[DFT (r2SCAN)] tetragonal BaO2 (space group I4/mmm): fixed-lattice dE_CBM/dT at 300 K = 0.32 meV/K, conduction band edge shift due to zero-point motion in a fixed cell = -52 meV, phonon-induced CBM shift at T = 300 K in a fixed cell = 26 meV
[DFT (r2SCAN)] ordered Hg0.25Cd0.75S (space group P-43m): temperature coefficient of the valence band edge at 300 K (fixed lattice) = 0.11 meV/K, VBM ZPR (fixed lattice) = 44 meV, electron–phonon renormalisation of the valence band maximum at 300 K with fixed lattice parameters = 64 meV
[DFT (r2SCAN)] CuGaSiSe4 (space group I-4): fixed-lattice dE_CBM/dT at 300 K = -0.35 meV/K, conduction band edge shift due to zero-point motion in a fixed cell = -43 meV, phonon-induced CBM shift at T = 300 K in a fixed cell = -122 meV
[DFT (r2SCAN)] MgZn3O4 (space group Cm): fixed-lattice dE_CBM/dT at 300 K = -0.19 meV/K, conduction band edge shift due to zero-point motion in a fixed cell = -102 meV, phonon-induced CBM shift at T = 300 K in a fixed cell = -135 meV
[DFT (r2SCAN)] Zn4SeS3 (space group P-43m): fixed-lattice dE_CBM/dT at 300 K = -0.22 meV/K, conduction band edge shift due to zero-point motion in a fixed cell = -44 meV, phonon-induced CBM shift at T = 300 K in a fixed cell = -90 meV
[DFT (r2SCAN)] ordered Sc0.25Al0.75N (space group Cm): temperature coefficient of the valence band edge at 300 K (fixed lattice) = 0.34 meV/K, VBM ZPR (fixed lattice) = 267 meV, electron–phonon renormalisation of the valence band maximum at 300 K with fixed lattice parameters = 325 meV